Within r²SCAN, against HSE06's band edges, a P atom occupying a S lattice site (PS) in Sr$_2$HfZrS$_6$ in P2$_1$/c is found to have a photon energy at the acceptor emission maximum of 0.63 eV and a defect capture barrier E$_b$ (classical) of 0.22 eV.